DFT results

Compound & Symmetry & Method & Result \\
\hline
NbFe4Al & F-43m & r2SCAN & Nb 4d orbital occupancy per atom 4.4; occupied Nb 4d band center relative to the Fermi level -2.72 eV; Fe 3d orbital occupancy per atom 6.8; occupied Fe 3d band center relative to the Fermi level -2.58 eV; Al 3p orbital occupancy per atom 2.6; occupied Al 3p band center relative to the Fermi level -3.62 eV \\
VNi2Pt & I4/mmm & r2SCAN & V 3d orbital occupancy per atom 3.9; occupied V 3d band center relative to the Fermi level -2.48 eV; Ni 3d orbital occupancy per atom 8.8; occupied Ni 3d band center relative to the Fermi level -1.90 eV; Pt 5d orbital occupancy per atom 8.9; occupied Pt 5d band center relative to the Fermi level -4.36 eV \\
Rb3AgMo2O8 & P-3m1 & r2SCAN & O 2p orbital occupancy per atom 4.8; barycentre of the filled part of the O 2p band referenced to the valence band edge Ev -2.56 eV \\
Hf3Co2In3 & P-62m & r2SCAN & In 5p orbital occupancy per atom 2.3; occupied In 5p band center relative to the Fermi level -3.13 eV \\
Ti8Si2C3N3 & P-3m1 & r2SCAN & Ti 3d orbital occupancy per atom 2.7; occupied Ti 3d band center relative to the Fermi level -3.29 eV; Si 3p orbital occupancy per atom 2.9; occupied Si 3p band center relative to the Fermi level -3.57 eV; C 2p orbital occupancy per atom 3.3; occupied C 2p band center relative to the Fermi level -3.44 eV \\
ScTi2N3 & Immm & r2SCAN & Sc 3d orbital occupancy per atom 1.6; occupied Sc 3d band center relative to the Fermi level -4.42 eV; Ti 3d orbital occupancy per atom 2.4; occupied Ti 3d band center relative to the Fermi level -3.95 eV; N 2p orbital occupancy per atom 4.2; occupied N 2p band center relative to the Fermi level -4.99 eV \\
Ag4Zn4In & I4/mmm & r2SCAN & In 5p orbital occupancy per atom 3.2; occupied In 5p band center relative to the Fermi level -3.77 eV \\
half-Heusler MnPtSn & F-43m & r2SCAN & Sn 5p orbital occupancy per atom 3.0; occupied Sn 5p band center relative to the Fermi level -3.22 eV \\
Rb2PuZrSe4 & P2/m & r2SCAN+rVV10 & Rb 4p orbital occupancy per atom 6.0; occupied Rb 4p band center relative to the Fermi level -12.60 eV; Pu 6d orbital occupancy per atom 2.0; Pu 5f orbital occupancy per atom 5.5; occupied Pu 5f band center relative to the Fermi level -1.01 eV; Zr 4d orbital occupancy per atom 2.7 \\
BaPdPu2S4 & Cmcm & r2SCAN & S 3p orbital occupancy per atom 4.7 \\
K5O2Br & Cmcm & r2SCAN+rVV10 & K 3p orbital occupancy per atom 6.0; barycentre of the filled part of the K 3p band referenced to the valence band edge Ev -13.59 eV; O 2p orbital occupancy per atom 5.4; barycentre of the filled part of the O 2p band referenced to the valence band edge Ev -0.28 eV; Br 4p orbital occupancy per atom 5.7; barycentre of the filled part of the Br 4p band referenced to the valence band edge Ev -3.87 eV \\
Sc4Ni3Cu2 & C2/m & r2SCAN & Sc 3d orbital occupancy per atom 2.0; occupied Sc 3d band center relative to the Fermi level -2.02 eV; Ni 3d orbital occupancy per atom 8.9; occupied Ni 3d band center relative to the Fermi level -1.95 eV; Cu 3d orbital occupancy per atom 9.7; occupied Cu 3d band center relative to the Fermi level -3.28 eV \\
SrNiSnAs & Cmcm & r2SCAN & As 4s orbital occupancy per atom 1.8; occupied As 4s band center relative to the Fermi level -11.14 eV; As 4p orbital occupancy per atom 4.0; occupied As 4p band center relative to the Fermi level -3.22 eV \\
CrCo2Pt3 & Cmmm & r2SCAN & Cr 3d orbital occupancy per atom 4.9; occupied Cr 3d band center relative to the Fermi level -2.05 eV; Co 3d orbital occupancy per atom 7.6; occupied Co 3d band center relative to the Fermi level -2.69 eV; Pt 5d orbital occupancy per atom 9.0; occupied Pt 5d band center relative to the Fermi level -3.79 eV \\
La2NiN3 & Immm & r2SCAN & La 5d orbital occupancy per atom 1.4; occupied La 5d band center relative to the Fermi level -2.28 eV; La 4f orbital occupancy per atom 0.2; occupied La 4f band center relative to the Fermi level -1.55 eV; Ni 3d orbital occupancy per atom 8.4; occupied Ni 3d band center relative to the Fermi level -2.52 eV \\
In2CrGeSe6 & C2/c & r2SCAN+rVV10 & In 5s orbital occupancy per atom 1.0; barycentre of the filled part of the In 5s band referenced to the valence band edge Ev -6.56 eV; In 5p orbital occupancy per atom 1.6; Cr 3d orbital occupancy per atom 4.7; barycentre of the filled part of the Cr 3d band referenced to the valence band edge Ev -2.59 eV; Ge 4s orbital occupancy per atom 1.6 \\
Ba3BiRh2O9 & P-3m1 & r2SCAN & Rh 4d orbital occupancy per atom 6.9; occupied Rh 4d band center relative to the Fermi level -3.86 eV; O 2p orbital occupancy per atom 5.1; occupied O 2p band center relative to the Fermi level -3.14 eV \\
C18H20CoN4O6 & P-1 & r2SCAN+rVV10 & C 2p orbital occupancy per atom 2.6; barycentre of the filled part of the C 2p band referenced to the valence band edge Ev -5.88 eV; O 2p orbital occupancy per atom 4.8; barycentre of the filled part of the O 2p band referenced to the valence band edge Ev -5.07 eV \\
C13H12Cl2FeN3O3 & P-1 & r2SCAN+rVV10 & C 2p orbital occupancy per atom 2.6; barycentre of the filled part of the C 2p band referenced to the valence band edge Ev -5.15 eV; O 2p orbital occupancy per atom 4.7; barycentre of the filled part of the O 2p band referenced to the valence band edge Ev -3.62 eV; Cl 3p orbital occupancy per atom 5.6; barycentre of the filled part of the Cl 3p band referenced to the valence band edge Ev -1.70 eV \\
Pd5Sn7 & C2 & r2SCAN & Pd 4d orbital occupancy per atom 9.3; occupied Pd 4d band center relative to the Fermi level -3.67 eV; Sn 5s orbital occupancy per atom 1.5; occupied Sn 5s band center relative to the Fermi level -7.40 eV; Sn 5p orbital occupancy per atom 2.5; occupied Sn 5p band center relative to the Fermi level -3.50 eV \\
Nb2GeB & P63/mmc & r2SCAN & Nb 4d orbital occupancy per atom 4.2; occupied Nb 4d band center relative to the Fermi level -2.73 eV; Ge 4s orbital occupancy per atom 1.3; occupied Ge 4s band center relative to the Fermi level -8.73 eV; Ge 4p orbital occupancy per atom 2.7; occupied Ge 4p band center relative to the Fermi level -2.91 eV \\
C18H10Cl2 & P-1 & r2SCAN+rVV10 & C 2p orbital occupancy per atom 3.0; H 1s orbital occupancy per atom 0.7; barycentre of the filled part of the H 1s band referenced to the valence band edge Ev -6.67 eV; Cl 3p orbital occupancy per atom 5.1; barycentre of the filled part of the Cl 3p band referenced to the valence band edge Ev -4.36 eV \\
C6H8Cl2N4 & C2/c & r2SCAN+rVV10 & C 2p orbital occupancy per atom 2.8; barycentre of the filled part of the C 2p band referenced to the valence band edge Ev -5.46 eV; H 1s orbital occupancy per atom 0.6; barycentre of the filled part of the H 1s band referenced to the valence band edge Ev -7.66 eV; N 2p orbital occupancy per atom 3.3; barycentre of the filled part of the N 2p band referenced to the valence band edge Ev -6.77 eV \\
Mg3PdAu & Cmcm & r2SCAN & Pd 4d orbital occupancy per atom 9.7; occupied Pd 4d band center relative to the Fermi level -3.08 eV; Au 5d orbital occupancy per atom 9.8; occupied Au 5d band center relative to the Fermi level -5.28 eV \\